First-principles data

According to r2SCAN, Al2SnO4 (space group Ama2) has a single-axis rms displacement u_rms (Al, 0 K) of 0.045 Å, a single-axis rms displacement u_rms (Sn, 0 K) of 0.039 Å and a single-axis rms displacement u_rms (O, 0 K) of 0.059 Å.

According to r2SCAN, CdLaSbO (space group P4/nmm) has a single-axis rms displacement u_rms (La, 0 K) of 0.036 Å, a single-axis rms displacement u_rms (Cd, 0 K) of 0.045 Å, a single-axis rms displacement u_rms (Sb, 0 K) of 0.040 Å and a single-axis rms displacement u_rms (O, 0 K) of 0.061 Å.

According to r2SCAN, BiBa3NaO6 (space group R-3c) has a single-axis rms displacement u_rms (Na, 0 K) of 0.065 Å, a single-axis rms displacement u_rms (Ba, 0 K) of 0.036 Å, a single-axis rms displacement u_rms (Bi, 0 K) of 0.027 Å and a single-axis rms displacement u_rms (O, 0 K) of 0.063 Å.

According to r2SCAN, BiGaPd2Ti2 (space group I-42d) has a single-axis rms displacement u_rms (Ti, 0 K) of 0.043 Å, a single-axis rms displacement u_rms (Pd, 0 K) of 0.036 Å, a single-axis rms displacement u_rms (Ga, 0 K) of 0.042 Å and a single-axis rms displacement u_rms (Bi, 0 K) of 0.030 Å.

At the r2SCAN+rVV10 level, CaSc2Te4 (space group P2/m) shows a single-axis rms displacement u_rms (Ca, 0 K) of 0.054 Å, a single-axis rms displacement u_rms (Sc, 0 K) of 0.050 Å and a single-axis rms displacement u_rms (Te, 0 K) of 0.040 Å.

According to r2SCAN+rVV10, BaSrAuSb (space group F-43m) has a single-axis rms displacement u_rms (Ba, 0 K) of 0.042 Å, a single-axis rms displacement u_rms (Sr, 0 K) of 0.049 Å, a single-axis rms displacement u_rms (Au, 0 K) of 0.050 Å and a single-axis rms displacement u_rms (Sb, 0 K) of 0.042 Å.

At the r2SCAN level, MgHf3N4 (space group Pm-3m) shows a single-axis rms displacement u_rms (Mg, 0 K) of 0.048 Å, a single-axis rms displacement u_rms (Hf, 0 K) of 0.026 Å and a single-axis rms displacement u_rms (N, 0 K) of 0.050 Å.

According to r2SCAN, PuH2CP2O6 (space group C2/m) has a single-axis rms displacement u_rms (Pu, 0 K) of 0.028 Å, a single-axis rms displacement u_rms (H, 0 K) of 0.134 Å, a single-axis rms displacement u_rms (C, 0 K) of 0.058 Å, a single-axis rms displacement u_rms (P, 0 K) of 0.041 Å and a single-axis rms displacement u_rms (O, 0 K) of 0.059 Å.

According to r2SCAN+rVV10, Sr6Te3SeS2 (space group C2/m) has a single-axis rms displacement u_rms (Sr, 0 K) of 0.044 Å, a single-axis rms displacement u_rms (Te, 0 K) of 0.040 Å, a single-axis rms displacement u_rms (Se, 0 K) of 0.045 Å and a single-axis rms displacement u_rms (S, 0 K) of 0.056 Å.

At the r2SCAN level, delafossite InAgO2 (space group R-3m) shows a single-axis rms displacement u_rms (Ag, 0 K) of 0.046 Å, a single-axis rms displacement u_rms (In, 0 K) of 0.034 Å and a single-axis rms displacement u_rms (O, 0 K) of 0.053 Å.

According to r2SCAN, Cu2Sc (space group I4/mmm) has a single-axis rms displacement u_rms (Sc, 0 K) of 0.044 Å and a single-axis rms displacement u_rms (Cu, 0 K) of 0.048 Å.

According to r2SCAN+rVV10, C2H3O7PU (space group P2_1/c) has a single-axis rms displacement u_rms (U, 0 K) of 0.031 Å, a single-axis rms displacement u_rms (H, 0 K) of 0.137 Å, a single-axis rms displacement u_rms (C, 0 K) of 0.062 Å, a single-axis rms displacement u_rms (P, 0 K) of 0.042 Å and a single-axis rms displacement u_rms (O, 0 K) of 0.067 Å.

At the r2SCAN level, Zn3(AsO4)2·4H2O (space group P-1) shows a single-axis rms displacement u_rms (Zn, 0 K) of 0.046 Å, a single-axis rms displacement u_rms (H, 0 K) of 0.137 Å, a single-axis rms displacement u_rms (As, 0 K) of 0.037 Å and a single-axis rms displacement u_rms (O, 0 K) of 0.064 Å.

At the r2SCAN+rVV10 level, ordered MoSe1.5S0.5 (space group P3m1) shows a single-axis rms displacement u_rms (Mo, 0 K) of 0.032 Å, a single-axis rms displacement u_rms (Se, 0 K) of 0.037 Å and a single-axis rms displacement u_rms (S, 0 K) of 0.045 Å.

At the r2SCAN level, Mg2CaP2 (space group P-3m1) shows a single-axis rms displacement u_rms (Ca, 0 K) of 0.052 Å, a single-axis rms displacement u_rms (Mg, 0 K) of 0.056 Å and a single-axis rms displacement u_rms (P, 0 K) of 0.050 Å.

According to r2SCAN+U, Ni3Ba2F10 (space group C2/m) has a single-axis rms displacement u_rms (Ba, 0 K) of 0.038 Å, a single-axis rms displacement u_rms (Ni, 0 K) of 0.040 Å and a single-axis rms displacement u_rms (F, 0 K) of 0.064 Å.